Q: What does r2SCAN give for Ce(TeO3)2 (P21/c)?
A: The electric field gradient V_zz at Ce is 12.0 ×10²¹ V/m² and the EFG asymmetry parameter η at the Ce site is 0.19.

Q: What does r2SCAN give for La2Zn5Pb (Cmcm)?
A: The ρλ figure of merit along the worst transport axis is 51.8 ×10⁻¹⁶ Ω m².